YSi$_{2}$(103) (I4$_{1}$/amd) on BP(110) (F$\bar{4}$3m) by r²SCAN+rVV10 with HSE06 band edges (remark: this method failed a lab check: a barrier's change between two metals on one substrate) -> n-type Schottky barrier 1.41 eV, p-type Schottky barrier 0.54 eV
Mg(10$\bar{1}$0) (P6$_{3}$/mmc) on TcP$_{3}$(100) (Pnma) by r²SCAN+rVV10 with HSE06 band edges (remark: this method failed a lab check: a barrier's change between two metals on one substrate) -> n-type Schottky barrier 0.32 eV, p-type Schottky barrier 0.63 eV
ZrPd$_{3}$ in contact with Si(111) by r²SCAN with HSE06 band edges (remark: this method failed its lab check) -> n-type Schottky barrier 0.70 eV, p-type Schottky barrier 0.42 eV
amorphous Sc$_{0.8}$Si$_{0.2}$O$_{1.6}$ deposited on 1L-WS$_{2}$ by r²SCAN with hybrid band edges (remark: a learned potential made the glass; this method failed its lab check) -> conduction band offset (barrier for electrons) 2.26 eV, valence band offset (barrier for holes) 2.135 eV
Tl(10$\bar{1}$0) (P6$_{3}$/mmc) on Si$_{3}$Ge(210) (P$\bar{4}$m2) [diamond structure (310)] by r²SCAN+rVV10 with HSE06 band edges (remark: this method failed a lab check: a barrier's change between two metals on one substrate) -> n-type Schottky barrier 0.589 eV, p-type Schottky barrier 0.236 eV
1L-MoSe$_{2}$/Ti$_{2}$CCl$_{2}$ interface by r²SCAN+rVV10 with HSE06 band edges (remark: this method failed a lab check: a barrier's change between two contacts, against spectra) -> n-type Schottky barrier 0.914 eV, p-type Schottky barrier 0.891 eV
Ag(001) on LiYF4(112) (scheelite structure) by r²SCAN+rVV10 with HSE06 band edges -> n-type Schottky barrier 3.80 eV
TiGe$_{2}$ in contact with ZnTe(001) by r²SCAN with HSE06 band edges (remark: this method failed a lab check: a barrier's change between two contacts on one III–V crystal; this method failed a lab check: a barrier's change between two nitrides or other such compounds on Si or Ge) -> n-type Schottky barrier 1.21 eV, p-type Schottky barrier 0.75 eV
Al(111)/Hf-terminated SrHfO$_{3}$(101) (orthorhombic perovskite type) stack by r²SCAN+rVV10 with HSE06 band edges -> n-type Schottky barrier 1.84 eV
PtTe(0001) (R$\bar{3}$m) on AlInAs$_{2}$(112) (P$\bar{4}$m2) [zincblende (110)] by r²SCAN+rVV10 with HSE06 band edges (remark: this method failed a lab check: a barrier's change between two metals on one substrate) -> n-type Schottky barrier 0.68 eV, p-type Schottky barrier 0.72 eV
Hf in contact with 4H-SiC(000$\bar{1}$) by r²SCAN with HSE06 band edges (remark: this method failed its lab check) -> n-type Schottky barrier 0.50 eV, p-type Schottky barrier 2.64 eV [experimental value: Hf on SiC (6H): Schottky barrier for electrons 0.97 eV ((0001) face, n-type, Si-face, as-deposited contact)]
F in an interstitial site at the interface between Er$_{3}$Si$_{5}$(11$\bar{2}$1) and the Si(001) substrate, at a coverage of 1.69 × 10¹⁴ atoms cm⁻² by HSE06 (remark: a lone dopant may differ; an idealized interface; the same calculation in r2SCAN failed its lab check) -> n-type Schottky barrier height 0.79 eV, p-type SBH 0.36 eV
Tb on GaAs(001) by r²SCAN with HSE06 band edges (remark: this method failed a lab check: a barrier's change between two contacts on one III–V crystal; this method failed a lab check: a barrier's change between two nitrides or other such compounds on Si or Ge; 4f levels left out) -> n-type Schottky barrier 0.0899 eV, p-type Schottky barrier 1.14 eV [experimental value: Tb on GaAs: Schottky barrier for electrons 0.75 eV (film, 1e+16 carriers per cm³, MOCVD-grown GaAs, metal deposited in UHV, I-V)]
LiZn(100) (Fd$\bar{3}$m) on HfGeO$_{4}$(001) (I4$_{1}$/a) by r²SCAN+rVV10 with HSE06 band edges (remark: this method failed a lab check: a barrier's change between two metals on one substrate) -> n-type Schottky barrier 1.18 eV, p-type Schottky barrier 5.06 eV
YGa$_{2}$(0001) (P6/mmm) on CuBS$_{2}$(103) (I$\bar{4}$2d) by r²SCAN+rVV10 with HSE06 band edges (remark: this method failed a lab check: a barrier's change between two metals on one substrate) -> n-type Schottky barrier 1.16 eV, p-type Schottky barrier 1.58 eV
Co(0001)/LaScO$_{3}$(001) (orthorhombic perovskite type) stack by r²SCAN+rVV10 with HSE06 band edges -> n-type Schottky barrier 2.40 eV